Simulation summary

r2SCAN+U run on barium monoferrite (Pmna, #53) finished: volume of the conventional unit cell (14 atoms) = 216.7 Å³
GGA-PBE run on barium niobium tin selenide Ba2NbSnSe6 (P4/mmm, #123) finished: unit cell volume (10 atoms) = 301.5 Å³, volume per atom = 30.15 Å³
B3PW91 run on mercury hafnium nitride HgHfN2 (P3m1, #156) finished: conventional cell volume (4 atoms) = 55.96 Å³, volume per atom = 13.99 Å³
r²SCAN run on lithium calcium titanium oxide Li2CaTiO4 (P3121, #152) finished: volume of the conventional unit cell = 283.0 Å³, number of formula units Z = 3
r²SCAN run on zinc palladium phosphide ZnPdP (F-43m, #216) finished: unit cell volume (12 atoms) = 188.6 Å³
rev-vdW-DF2 run on Mn2CoNiGe2 (P-6m2) finished: unit cell volume (6 atoms) = 73.39 Å³
r²SCAN run on magnesium cobalt phosphide MgCo2P (Pnma, #62) finished: cell volume V (Z = 4) = 199.7 Å³, volume per atom = 12.48 Å³
HSEsol run on Ge2O6Zr (P-31m, #162) finished: volume of the conventional unit cell (Z = 1) = 91.71 Å³
EAM (force field) run on Co-Ni-Cu compound CoNiCu2 (I-4m2, #119) finished: unit-cell volume = 91.01 Å³, number of atoms in the cell = 8
GGA-PBEsol run on ZrTa3Si4 (Pmm2) finished: cell volume V (8 atoms) = 129.1 Å³
rev-vdW-DF2 run on WSi4As2P4 (P21/m) finished: unit-cell volume = 443.1 Å³, number of formula units Z = 2
r²SCAN run on thallium lead sulfide Tl2Pb2S3 (C2/m, #12) finished: cell volume V (Z = 2) = 406.0 Å³, volume per atom = 29.00 Å³
r²SCAN run on Zr-Mo-Ru compound Zr5MoRu4 (P4/mmm, #123) finished: volume of the unit cell (Z = 1) = 175.7 Å³
PET-OMat-S (machine-learned potential) run on In2NP (Pmn21, #31) finished: unit cell volume (Z = 2) = 165.4 Å³, volume per atom = 20.68 Å³
r²SCAN run on strontium arsenide SrAs2 (P21/m, #11) finished: conventional cell volume = 155.8 Å³, number of formula units Z = 2
GGA-PBE run on barium strontium magnesium germanide BaSr2Mg3Ge3 (P21/m, #11) finished: unit cell volume (18 atoms) = 492.1 Å³, volume per atom = 27.34 Å³
PET-OMAD-S (machine-learned potential) run on In2Ga2As3N (Fmm2) finished: volume of the unit cell (32 atoms) = 695.5 Å³
GGA-PBEsol run on TaNb3P4 (Pmmm) finished: conventional cell volume = 126.5 Å³, number of formula units Z = 1
OFR2 run on W-Mg compound WMg6 (Fm-3m, #225) finished: unit cell volume = 598.0 Å³, number of atoms in the cell = 28
GGA-PBEsol run on BiP3Y4 (Pm-3m, #221) finished: volume of the conventional unit cell (8 atoms) = 192.8 Å³
r2SCAN+rVV10 run on BiGeLa4N (Cmcm, #63) finished: conventional cell volume = 812.0 Å³, number of atoms in the cell = 28
PET-MAD-S 1.6 (machine-learned potential) run on rubidium potassium telluride Rb3KTe2 (P-4m2, #115) finished: unit cell volume = 300.3 Å³, number of atoms in the cell = 6
GGA-PBEsol run on cadmium mercury magnesium telluride CdHgMgTe3 (Imm2, #44) (remark: doubtful: it relaxed to a cell whose proportions differ from the given one's by over 8%) finished: unit cell volume (12 atoms) = 408.7 Å³
GGA-PBEsol run on Zr-Zn compound Zr2Zn3 (Fdd2, #43) finished: cell volume = 688.2 Å³, number of atoms in the cell = 40